Within r2SCAN, Y2Ag2ZrSnS8 [C2/m] is found to have a cell volume per atom of 24 Å3/atom.
Within PET-OMAD-S (machine-learned potential), Ga4Zn3Mg2 [Fmmm] is found to have a cell volume per atom of 17 Å3/atom.
Within r2SCAN, TiLiOF [Pc] is found to have a cell volume per atom of 10 Å3/atom.
Within PBEsol, PbInCa [P6_3/mmc] (at 2 GPa) is found to have a cell volume per atom of 27 Å3/atom.
AlZn2Nb [P4/mmm] was studied in PBEsol, where its cell volume per atom equals 15 Å3/atom.
AlZnNi3Ca [P2/m] (-0.5% [100] uniaxial strain) was studied in BEEF-vdW, where its cell volume per atom equals 15 Å3/atom.
Sc2Se3 [R-3] was studied in r2SCAN, where its cell volume per atom equals 25 Å3/atom.
Within r²SCAN+rVV10, Y2PS [I4_1/amd] (spin-unpolarized) is found to have a cell volume per atom of 22 Å3/atom.
Within r2SCAN, MgCuAu6 [P4/mmm] is found to have a cell volume per atom of 17 Å3/atom.
Mg4LaSi3 [P4/mmm] was studied in r2SCAN, where its cell volume per atom equals 21 Å3/atom.
Within r2SCAN, IrRhScY [F-43m] is found to have a cell volume per atom of 18 Å3/atom.
ZrAl2CaO6 [R3] was studied in MACE-MPA-0+D3(BJ) (machine-learned potential), where its cell volume per atom equals 10 Å3/atom.
AlGa2In3P6 [C222] was studied in PBEsol, where its cell volume per atom equals 23 Å3/atom.
NbTaP2 [Pmm2] ((010)-plane biaxial strain: -1.5%) was studied in HSE12s, where its cell volume per atom equals 15 Å3/atom.
Within r²SCAN+U, HfFeSbO6 [P4_2nm] is found to have a cell volume per atom of 12 Å3/atom.
Within r2SCAN, Al6GaAg [P4/mmm] is found to have a cell volume per atom of 17 Å3/atom.